Zn3In2Te6 (R3) | r2SCAN+rVV10 | E_above_hull 19 meV per atom | energy of cohesion 2.78 eV per atom | density 5.71 g/cm^3 | ΔEf with SOC -0.469 eV per atom
Pd₂AlGe (#4), (102̄)-oriented surface | DFT-r2SCAN | E_surf 1.0 J/m^2
Li2Sc2Se3Te (C2) | DFT-PBEsol | lowest q = 0 optical phonon frequency ν_opt (minus sign if imaginary) 52.17 cm-1 | relative permittivity εr (electronic contribution, averaged over directions) 5.499 | n∞ (orientational average) 2.345
LiTaO2 (P63/mmc), (0001) surface | DFT-r2SCAN (remark: may be polar) | E_surf 2.2 J/m^2
Ag₂Au₂SnGeO₄ (#5), superlattice with 1/1 periodicity | TASK (remark: doubtful) | harmonic average of the effective mass of holes over crystal directions 0.474 m_0
InSbS₃ (#156) | HSE06+D3(BJ) | calculated lowest direct bandgap 1.353 eV | harmonic average of the effective mass of holes over crystal directions 0.750 m_0
Be₅Te₃Se₂ (#119), substitutional Li impurity at the Be site, lattice site 2a (0 0 0), growth environment most favourable for its incorporation | r2SCAN with HSE06 band edges | formation energy for EF in the middle of the band gap -0.20 eV
MgTiSn₄ (#140) | DFT-r2SCAN | total magnetic moment per atom 0.0 μ_B/atom
PdAu2F8 (C2/m) | r2SCAN+rVV10 | distance between the nearest palladium and fluorine atoms 1.93 angstrom | distance between the nearest gold and fluorine atoms 2.03 angstrom
MgSb₂Te₄ (#166), evaluated at temperature T = 300 K | r2SCAN+rVV10 | frequency at which the normalised accumulated lattice thermal conductivity for 100 nm crystallites reaches 50% 45 cm-1 | frequency at which the normalised accumulated lattice thermal conductivity for 100 nm crystallites reaches 90% 94 cm-1
ZnBeSi2N4 (I-4), Al on Be's site, in the growth that favours it most | r2SCAN with HSE06 band edges | formation energy for EF in the middle of the band gap -0.41 eV
hexagonal Ru(0001) on top of rhombohedral FeBO₃(0001) | r2SCAN+rVV10 (remark: this method failed a lab check: work of separation) | W_sep 1.69 J/m^2
α-tungsten monoboride (#141) | DFT-r2SCAN | thermal pressure slope ∂Pth/∂T along a at room temperature 5.9 MPa/K | ∂Pb/∂T at constant strain at room temperature 5.9 MPa/K | c-axis thermal pressure coefficient at room temperature 5.4 MPa/K
I4/mmm Mn2Au(110) on P63/mmc Ti2AlC(0001) | r2SCAN+rVV10 | shortest film–substrate distance 2.57 angstrom
CaMg2H6 (P-31m) | DFT-HSE06 | formation energy -0.3 eV per atom
BaRuIn₂Ga (#123) | DFT-r2SCAN | ⟨V_Bader⟩(Ba) 29.2 Å^3 | ⟨V_Bader⟩(Ru) 22.8 Å^3 | ⟨V_Bader⟩(In) 27.5 Å^3 | ⟨V_Bader⟩(Ga) 23.4 Å^3